1. HfSc2As2 (space group P4/mbm): DFT (r2SCAN) net magnetization 0.0 μ_B/atom
2. AlAgO2 (space group Pna2_1), point defect F_{O}, 4a (0.12, 0.17, 0.44): hybrid DFT (HSE06) (+1/0) level relative to the valence band maximum 2.32 eV, donor ionization energy (+1/0) 0.07 eV
3. InCuAuTi(110) (space group F-43m), 9.0-Å-thick slab: vdW-DF2 (remark: doubtful: it includes the strain energy of another functional's geometry) surface energy γ 0.7 J/m²
4. C6H9FO4 (space group P212121): hybrid DFT (HSE06) calculated E_gap 6.0 eV
5. tetradymite-type Bi2Te2Se: r2SCAN with spin–orbit coupling (remark: The undoped crystal's own electrons and holes change the coefficient by 10 μV/K or more up to 10¹⁸ per cm³ at 300 K, up to 10¹⁹ at 600 K and up to 10²⁰ at 900 K, and the second set's often at heavier doping and lower temperature too. Those values, of which some even have their sign reversed, hang on the gap, and on giving electrons and holes the same relaxation time. r2SCAN usually makes a gap too narrow. HSE06 gives these bands a gap of 0.27 eV) Seebeck coefficient α at 300 K without doping -26 μV K⁻¹, Seebeck coefficient α at 600 K without doping -16 μV K⁻¹, Seebeck coefficient α at 900 K without doping -12 μV K⁻¹
6. VMg2N3 (space group Cmc2_1), point defect H_{i}: r2SCAN with HSE06 band edges (+1/0) level relative to the valence band maximum 2.44 eV, donor ionization energy (+1/0) 0.61 eV
7. ZnFe4N (space group C2/c): DFT (r2SCAN) formation enthalpy 0.0 eV/atom
8. AlS (space group I4/mmm): DFT (r2SCAN) volume 17 Å3/atom
9. TlLi2NaI4 (space group I-42m): r2SCAN+rVV10 energy above the convex hull 104 meV per atom, cohesion energy 2.69 eV/atom, density ρ 3.85 g/cm^3, energy of formation including the spin-orbit interaction -1.096 eV/atom
10. Ni2Pd (space group P-3m1): PBEsol+DMFT largest persistent d-electron local moment in the paramagnet 0.531 μB, largest instantaneous d-shell magnetic moment 1.058 μB, quasiparticle mass enhancement factor m*/m_b 2.764
11. CuRhMg4 (space group I422): DFT (r2SCAN) volume 18 Å3/atom
12. Mg2Ag3 (space group C2/m): DFT (r2SCAN) L* (CIELAB colour) 84, a* 3, yellowness (b*) -5, C* value in CIELAB color space 6
13. Sn2VNb5 (space group P-4m2), 119Sn Mössbauer spectrum: DFT (r2SCAN) isomeric shift of Sn referred to CaSnO3 or SnO2 1.40 mm/s, quadrupole splitting (QS) at the Sn site 0.18 mm/s, V_zz at the Sn nucleus -2.18 ×10²¹ V/m², η_Q(Sn) 0.31
14. SrLiSeI (space group R-3m): hybrid DFT (HSE06) calculated smallest direct band-gap energy E_g,dir 4.38 eV, calculated band gap including spin-orbit coupling 3.76 eV, calculated minimum direct band gap with spin-orbit coupling 4.11 eV
15. W2CrLiO8 (space group C2/c): hybrid DFT (HSE06) optical permittivity ε_opt 4.73, RI 2.18, linear birefringence 0.120, reflectivity below the band gap 0.137, electronic contribution to the polarizability 17.0 Å³ per formula unit
16. cubic Na(100) grown on orthorhombic Ba2In2O5(100): r2SCAN+rVV10 shortest distance across the interface 2.18 Å
17. UNa2O4 (space group P2/m): hybrid DFT (HSE06) calculated E_gap 3.2 eV
18. InAu5Ca4 (space group P4/mmm): DFT (r2SCAN) compression modulus 58 GPa
19. In2BaP2 (space group P2/m): r2SCAN+rVV10 shifted to the HSE06 gap calculated absorption onset energy minus bandgap 0.41 eV, photon energy hν at the 10 per micron onset of direct absorption 2.29 eV, α at 589 nm (direct transitions only) 5.9 per μm, theoretical maximum power conversion efficiency of a 0.5 μm thick solar cell from direct absorption 24.7 %
20. InPt2Cr (space group P4/mmm), biaxial ε_∥ = -2.4%, (001) plane: hybrid DFT (HSE06) (remark: doubtful: the run may have ended in a false, metastable or unconverged electronic or spin state) net magnetization 0.0 μ_B/atom
21. AuYEuTe3 (space group Cmcm): r2SCAN+rVV10 shifted to the HSE06 gap a-axis refractive index at 589 nm 3.25, refractive index at 589 nm for light polarized along b 3.29, c-axis refractive index at 589 nm 3.34
22. Bi3O2Se3 (space group I4/mmm): r2SCAN+rVV10 formation enthalpy -0.8 eV/atom
23. Gd2NaTe3(011) (space group Immm): DFT (r2SCAN) surface energy γ 0.5 J/m²
24. amorphous GeTeSe (atomic ratio Ge:Te:Se = 14:78:8): r2SCAN+rVV10 (remark: a learned potential made the glass) specific heat capacity in the harmonic approximation at 500 K 0.213 J/(g K), specific heat capacity in the harmonic approximation at 600 K 0.213 J/(g K)
25. ZrS3 (space group P2_1/m), point defect F_{S}, Wyckoff position 2e at (0.74, 0.25, 0.45): DD-RSH-CAM (remark: further charges may be stable) (+1/0) level relative to the valence band maximum 2.12 eV, donor ionization energy (+1/0) 0.12 eV
26. H2Si2O3 (space group R3m): r2SCAN+D4 compression modulus 41 GPa
27. K2TaF8 (space group P-1): DFT (r2SCAN) energy above the convex hull 82 meV per atom, cohesion energy 4.60 eV/atom, density ρ 3.25 g/cm^3, energy of formation including the spin-orbit interaction -3.078 eV/atom
28. ordered Ca2Mg0.5Zn2.5 (space group P4/mmm): DFT (r2SCAN) 11 component of the elastic stiffness tensor in Voigt notation 55.7 GPa, 12 component of the elastic stiffness tensor in Voigt notation 30.4 GPa, 13 component of the elastic stiffness tensor in Voigt notation 28.4 GPa, 33 component of the elastic stiffness tensor in Voigt notation 66.5 GPa, 44 component of the elastic stiffness tensor in Voigt notation 33.9 GPa, 66 component of the elastic stiffness tensor in Voigt notation 32.2 GPa
29. Si2ON2 (space group Cmc2_1): DFT (r2SCAN) formation enthalpy -1.8 eV/atom; vs experiment: formation enthalpy = -925 kJ/mol (sinoite, 298.15 K)
30. Mg4SnSb (space group P4/mmm): PET-OMat-S (machine-learned potential) C44 1.82 GPa, Poisson's ratio from the Hill-averaged bulk and shear moduli 0.467, longitudinal acoustic velocity (polycrystalline average) 3.439 km/s, polycrystalline transverse sound velocity 0.862 km/s, θ_D^el 97.51 K
31. ZrTiPt (space group Amm2): DFT (r2SCAN) g(E_F) 0.91 per eV per atom
32. Bi3SBr7 (space group P3m1): r2SCAN+rVV10 formation enthalpy -0.8 eV/atom